First-principles data

beta-AlCo by DFT (LDA) → density of electronic states g(E) within roughly 0.2 eV on either side of the Fermi level 0.413 states/eV per atom
CsCl-type AgSc by r²SCAN+rVV10 → density of electronic states g(E) within roughly 0.2 eV on either side of the Fermi level 0.706 states/eV per atom, mean Fermi velocity ⟨v_F⟩ 5.261 10⁵ m/s
N₃Nb₂Ta (space group P6̄2m) by DFT (PBEsol) (remark: doubtful) → density of electronic states g(E) within roughly 0.2 eV on either side of the Fermi level 0.085 states/eV per atom
ZrTaC2 (space group P4/mmm) by DFT (PBE) → density of electronic states g(E) within roughly 0.2 eV on either side of the Fermi level 0.281 states/eV per atom, mean Fermi velocity ⟨v_F⟩ 7.645 10⁵ m/s
Ag₅Li₂(100) surface (space group C2/m), 9.7 Å film by DFT (PBE) → density of electronic states g(E) within roughly 0.2 eV on either side of the Fermi level 0.308 states/eV per atom
AsAuZn (space group F4̄3m) by DFT (r2SCAN) → density of electronic states g(E) within roughly 0.2 eV on either side of the Fermi level 0.222 states/eV per atom, mean Fermi velocity ⟨v_F⟩ 7.911 10⁵ m/s
Cu(110) surface, 18.9 Å film by DFT (LDA) → density of electronic states g(E) within roughly 0.2 eV on either side of the Fermi level 0.292 states/eV per atom
zinc-blende BiGa by DFT (LDA) → density of electronic states g(E) within roughly 0.2 eV on either side of the Fermi level 0.115 states/eV per atom
CInTi₂ MAX phase by DFT (r2SCAN) → density of electronic states g(E) within roughly 0.2 eV on either side of the Fermi level 0.292 states/eV per atom
C₂HfNTi₂ (space group P3̄m1) by DFT (LDA) → density of electronic states g(E) within roughly 0.2 eV on either side of the Fermi level 0.240 states/eV per atom
L12 Ag₃In, -0.5% biaxial strain in the (001) plane by PBEsol+D3(BJ) (remark: doubtful) → density of electronic states g(E) within roughly 0.2 eV on either side of the Fermi level 0.278 states/eV per atom
HfB2 (space group P6/mmm), on the lattice of TiB2 by DFT (PBE) → density of electronic states g(E) within roughly 0.2 eV on either side of the Fermi level 0.093 states/eV per atom
WC-type NbN (space group P-6m2) by DFT (r2SCAN) → density of electronic states g(E) within roughly 0.2 eV on either side of the Fermi level 0.084 states/eV per atom
hexagonal Ag₂O (space group P3̄m1), on the lattice of Ag2F by RPBE → density of electronic states g(E) within roughly 0.2 eV on either side of the Fermi level 0.867 states/eV per atom, mean Fermi velocity ⟨v_F⟩ 2.386 10⁵ m/s
TiWGe4 (space group P4/mmm) by LDA (VWN) → density of electronic states g(E) within roughly 0.2 eV on either side of the Fermi level 0.355 states/eV per atom
CoHfSi, (110)-oriented film, about 8 Å thick (on the ordered crystal's own axes), with Ni for the outermost Co by DFT (PBE) → density of electronic states g(E) within roughly 0.2 eV on either side of the Fermi level 0.795 states/eV per atom, maximum site-projected spin moment 0.000 Bohr magnetons, spin polarisation of the electronic states near the Fermi level -0.42 %